Computed values

When cristobalite silicon dioxide (space group P41212) is calculated with LDA (remark: doubtful: it includes the strain energy of another functional's geometry), the energy relative to the P6222 structure is -0.87 meV/atom.